According to SevenNet-l3i5 (machine-learned potential), In3Pd12Sn (#123) has a volume of the unit cell of 265.0 Å³ and a number of atoms in the cell of 16. According to optPBE-vdW, GaOs4 (#87) has a unit-cell volume (Z = 2) of 145.9 Å³. According to DFT-PBEsol, GaAlSb2 (I-42d) has a conventional cell volume of 463.2 Å³ and a number of formula units Z of 4. According to DFT (r2SCAN), F7Na2Os (#14) has a unit cell volume (Z = 4) of 483.6 Å³. According to DFT (r2SCAN), Ca3Ga (Cmcm) has a unit cell volume (16 atoms) of 539.4 Å³ and a volume per atom of 33.71 Å³. According to PET-OMat-S (machine-learned potential), GeTi (#129) has a volume of the unit cell (Z = 2) of 66.28 Å³. According to EAM (force field), NiZr2 (#140) has a unit-cell volume (Z = 4) of 213.4 Å³. According to DFT (r2SCAN), InIrZnZr (#216) has a cell volume V of 277.4 Å³ and a number of atoms in the cell of 16. According to DFT-PBEsol, LiO6Pb2Ti (#146) has a conventional cell volume (hexagonal axes, Z = 3) of 376.2 Å³ and a volume per atom of 12.54 Å³. At the DFT (r2SCAN) level, Ca9Mo2O9 (#139) shows a unit cell volume of 563.2 Å³, a number of atoms in the cell of 40 and a volume per atom of 14.08 Å³. According to DFT-PBEsol, NbO6SbSn2 (#25) has a unit cell volume of 148.6 Å³, a number of formula units Z of 1 and a volume per atom of 14.86 Å³. According to DFT (r2SCAN), ordered Mo0.75W0.25O2 (#221) has a cell volume V (12 atoms) of 119.6 Å³ and a volume per atom of 9.968 Å³. According to DFT-PBEsol, Lu3SSb2 (#164) has a volume of the conventional unit cell (6 atoms) of 144.3 Å³ and a volume per atom of 24.06 Å³. According to SevenNet-0 (machine-learned potential), K2PdS2 (#36) has a unit-cell volume of 508.3 Å³ and a number of formula units Z of 4. According to DFT-PBEsol, In6AlP3As4 (R3m) has a cell volume V (hexagonal axes, 42 atoms) of 880.2 Å³ and a volume per atom of 20.96 Å³. At the SevenNet-l3i5+D3(BJ) (machine-learned potential) level, Ca4PdS6 (#167) shows a volume of the unit cell (hexagonal axes) of 1361 Å³ and a number of atoms in the cell of 66. At the PBEsol+D3 level, Al2InP3 (#156) shows a cell volume of 131.3 Å³, a number of formula units Z of 1 and a volume per atom of 21.89 Å³. According to rev-vdW-DF2, Ca2Ga2Se5 (P-3m1) has a volume of the conventional unit cell (Z = 1) of 236.0 Å³. At the DFT (r2SCAN) level, CGaNbV (#164) shows a unit cell volume (8 atoms) of 105.4 Å³. At the DFT-PBE level, AlAs4GaIn2 (#25) shows a cell volume of 211.7 Å³ and a number of formula units Z of 1. At the DFT (r2SCAN) level, N4Ti5 (#166) shows a unit-cell volume (hexagonal axes, Z = 3) of 283.5 Å³. According to DFT-PBEsol, Mn3Nb2Sc (#123) has a unit cell volume of 85.82 Å³ and a number of atoms in the cell of 6. According to DFT (r2SCAN), BaMg11 (I41/amd) has a unit cell volume of 1248 Å³ and a number of formula units Z of 4. According to DFT-PBE, Fe7Ge6Tb4 (#229) has a volume of the conventional unit cell of 560.0 Å³, a number of formula units Z of 2 and a volume per atom of 16.47 Å³. At the DFT-PBEsol level, AgAuSSe2Si (#4) (remark: doubtful: it relaxed to a cell whose proportions differ from the given one's by over 8%) shows a unit cell volume (12 atoms) of 296.1 Å³ and a volume per atom of 24.68 Å³. According to DFT (r2SCAN), AgZnZr (#194) has a volume of the conventional unit cell of 105.7 Å³ and a number of atoms in the cell of 6. At the r2SCAN+U level, Ho5Mn2O12 (#12) shows a cell volume of 470.1 Å³ and a number of atoms in the cell of 38. At the rev-vdW-DF2 level, Pt2Se5TeZr (#8) shows a unit cell volume of 434.1 Å³ and a number of atoms in the cell of 18. According to DFT (LDA), Ge2Sn (#119) has a unit cell volume (12 atoms) of 317.3 Å³. At the revTPSS level, N4Ti6Zn (#63) shows a conventional cell volume (Z = 4) of 492.4 Å³. According to MACE-MPA-0 (machine-learned potential), BiIn2NiPd (#156) has a volume of the conventional unit cell (5 atoms) of 105.0 Å³. At the DFT (r2SCAN) level, Sr2Nd2O5 (Cmcm) shows a conventional cell volume (36 atoms) of 605.9 Å³ and a volume per atom of 16.83 Å³.